Calculated properties

Compound, Symmetry, Theory, Result
Ta4As3P5, P1, r²SCAN, conventional cell volume 200.9 Å³; number of formula units Z 1; volume per atom 16.75 Å³
ordered Ba0.375Sr0.625TiO3, P4/mmm, r²SCAN, volume of the unit cell (40 atoms) 491.2 Å³
TaRb3O8, I-42m, SevenNet-l3i5+D3(BJ) (machine-learned potential), cell volume 407.6 Å³; number of atoms in the cell 24
Al4IrNpSi2, P4/mmm, r²SCAN, cell volume 140.7 Å³; number of formula units Z 1; volume per atom 17.59 Å³